First-principles data

Pt3Bi2Te2 (space group R-3m) was studied in r2SCAN+rVV10, where its density equals 12.24 g/cm³, its energy above competing phases equals 36 meV/atom, its cohesive energy equals 4.37 eV/atom and its states at Fermi level equals 0.39 per eV per atom.

Within r2SCAN, YCuSb2 (space group P4/nmm) is found to have a bulk modulus of 76 GPa.